Simulation summary

HSE06 + spin-orbit coupling run on CdSSe (81.25% Se)/InPSb (25% Sb) interface grown on GaSb(110) (remark: this method failed a lab check: barrier for electrons) finished: conduction-band offset (InP0.75Sb0.25 minus CdS0.1875Se0.8125) = 0.0297 eV
r2SCAN run on MgPtAl (space group P-62m) finished: unscreened Drude ħω_p = 5.61 eV, lowest-energy plasmon = 7.44 eV, localised surface plasmon Q factor (−ε1/ε2) for 633 nm light = 0.69, fraction of incident sunlight absorbed by an opaque specimen = 27 %, daylight transmission at 10 nm thickness = 22 %, width of the energy range where the principal components of Re ε differ in sign = 0.00 eV
r2SCAN+rVV10 run on ReTlNaCl6 (space group P-31c, no. 163) finished: ΔHf = -1.3 eV per atom
HSE06 run on Al2Ni2RhCu (space group Amm2, no. 38) (remark: doubtful: it includes the strain energy of another functional's geometry) finished: ΔHf = -0.5 eV per atom